Calculated properties

Formula	Space group	Functional	Heat capacity at 50 K and constant volume [J/(mol K)]	Heat capacity at 100 K and constant volume [J/(mol K)]	Heat capacity at 200 K and constant volume [J/(mol K)]	Heat capacity at 298 K and constant volume [J/(mol K)]	Heat capacity at 600 K and constant volume [J/(mol K)]	Heat capacity at 1000 K and constant volume [J/(mol K)]
PbVO3	P4mm	r²SCAN+U	21.5	47.0	82.0	99.0	116.5	121.5
hexagonal LaNiP	P6₃/mmc	r2SCAN meta-GGA	21.9	46.8	64.8	69.9	73.5	74.4
hexagonal YFeCo₃B	P6/mmm	r2SCAN meta-GGA	25.8	73.2	115.8	131.4	144.6	147.6
Mg4GeSi	R-3m	r2SCAN meta-GGA	22.2	74.4	121.8	136.2	146.4	148.2
tetragonal Ta₉VO₂₅	I-4	r2SCAN meta-GGA	102	284	528	654	798	844
α-V₃S	-	r2SCAN meta-GGA	9.6	39.6	74.4	86.8	96.4	98.4
rhombohedral CuPt₃O₈	R-3m	r²SCAN+rVV10	30	73	158	215	274	289
trigonal MnCo₂	P-3m1	r2SCAN meta-GGA	9.9	36.9	61.2	68.1	73.2	74.1
ThCr2Si2-type BaZn₂P₂	-	r2SCAN meta-GGA	43.0	80.0	109.0	117.0	122.5	124.0
BaCoTeO6	C2	r²SCAN+U	30.6	68.4	128.7	165.6	206.1	217.8
monoclinic Mg₃VO₄	P2/c	r²SCAN+U	4.8	36.0	110.4	148.8	184.8	194.4
TiSn7O16	Immm	r2SCAN meta-GGA	50	166	341	442	550	581